| Compound | Space group | Case | Theory | Remark | Result |
|---|---|---|---|---|---|
| Ge6 Mn6 Sc1 | P6/mmm | - | r²SCAN | metallic, and in good metals electrons carry most of the heat | Pugh's ductility index (B/G) 1.38; longitudinal sound velocity vL 6.11 km s⁻¹; transverse speed of sound 3.71 km s⁻¹; average sound speed v_avg 4.10 km s⁻¹; Debye temperature 504 K; glass limit of κ_lat 1.3 W/m-K |
| Ga1 Ta1 Zr1 | P4/nmm | - | r²SCAN | - | interband ε2 at 0.5 eV 30; interband ε2 at 0.75 eV 28; interband ε2 at 1 eV 29; interband ε2 at 1.25 eV 27; interband ε2 at 1.5 eV 27; interband ε2 at 2 eV 15 |
| Al4 Ge2 La1 Ni1 | R-3m | under biaxial strain of -2% in the (0001) plane | PBEsol | - | mean atomic volume 18.6 Å^3/atom |
| Li2 Mo2 O10 U1 | P-1 | - | r²SCAN | - | average vibrational frequency of the lithium atoms 321 cm⁻¹; average vibrational frequency of the uranium atoms 143 cm⁻¹; average vibrational frequency of the molybdenum atoms 293 cm⁻¹; average vibrational frequency of the oxygen atoms 418 cm⁻¹ |